1. CoAl$_2$ (No. 70): RPBE volume of the unit cell 677.5 Å³, number of formula units Z 16, volume per atom 14.12 Å³
2. V$_3$B$_2$ (No. 127): r²SCAN unit cell volume (10 atoms) 97.73 Å³
3. WMo$_3$Se$_8$ (No. 25): GFN1-xTB (tight binding) (remark: doubtful: it relaxed to a cell whose proportions differ from the given one's by over 8%) volume of the conventional unit cell 236.9 Å³, number of atoms in the cell 12
4. rock-salt NbC (No. 225): GGA-PBE unit cell volume (8 atoms) 89.79 Å³
5. InGaAl₂Se₆ (R3): MACE-MPA-0+D3(BJ) (machine-learned potential) volume of the conventional unit cell (hexagonal axes) 648.0 Å³, number of formula units Z 3
6. Pu$_2$CS (No. 166): r²SCAN cell volume (hexagonal axes, Z = 3) 231.2 Å³
7. Pd$_6$AlSn (No. 38): GGA-PBEsol unit cell volume (Z = 6) 719.7 Å³, volume per atom 14.99 Å³
8. Ga2AlAsSb2 (Imm2): r²SCAN unit cell volume (12 atoms) 321.6 Å³
9. PtPdSi$_2$ (No. 26): PET-MAD-S 1.6 (machine-learned potential) volume of the conventional unit cell (Z = 2) 119.5 Å³, volume per atom 14.94 Å³
10. Cu$_2$InAlO$_4$ (No. 164): WC unit cell volume 95.05 Å³, number of atoms in the cell 8, volume per atom 11.88 Å³
11. Sr$_3$WO$_6$ (No. 12): HSE conventional cell volume (Z = 2) 298.4 Å³, volume per atom 14.92 Å³
12. InP (P63/mmc): PET-OMAD-S (machine-learned potential) unit cell volume 82.96 Å³, number of formula units Z 2
13. TaNSe (No. 59): r²SCAN unit cell volume (6 atoms) 116.5 Å³
14. SrSbF$_5$ (No. 57): r2SCAN+rVV10 volume of the conventional unit cell 422.2 Å³, number of atoms in the cell 28
15. Fe$_9$Co$_2$Mn (No. 123): SevenNet-0 (machine-learned potential) volume of the conventional unit cell (Z = 1) 137.3 Å³, volume per atom 11.45 Å³
16. Ti$_8$MnGe$_2$ (No. 71): r²SCAN cell volume (22 atoms) 350.2 Å³
17. Y$_6$Mg$_{23}$ (No. 225): r²SCAN unit-cell volume (Z = 4) 2880 Å³
18. SrCuSbOS2 (P21/m): r2SCAN+rVV10 cell volume (12 atoms) 226.7 Å³, volume per atom 18.89 Å³
19. Nb$_3$AlC$_2$ (No. 194): GGA-PBE conventional cell volume (12 atoms) 163.5 Å³
20. Ti$_3$Co$_4$Ag (No. 156): PET-OMat-S (machine-learned potential) conventional cell volume 111.6 Å³, number of formula units Z 1
21. Pd$_2$PtSe$_2$Br$_2$ (No. 71): r2SCAN+rVV10 cell volume (14 atoms) 330.1 Å³, volume per atom 23.58 Å³
22. CdHg$_3$Zn$_2$Te$_6$ (No. 156): GGA-PBEsol volume of the unit cell 386.6 Å³, number of atoms in the cell 12
23. RaBON (No. 167): r2SCAN+D4 unit cell volume (hexagonal axes) 1157 Å³, number of atoms in the cell 72
24. TlBe$_2$VF$_8$ (No. 148): r2SCAN+U volume of the unit cell (hexagonal axes, Z = 3) 486.7 Å³